First-principles data

According to r²SCAN+rVV10 with HSE06 band edges, F on the Bi site in Ca₅Bi₃F (No. 140) (8h site at (0.34, 0.84, 0), under the most favorable growth conditions for the defect) (remark: further charges may be stable) has a midgap formation energy of 1.28 eV.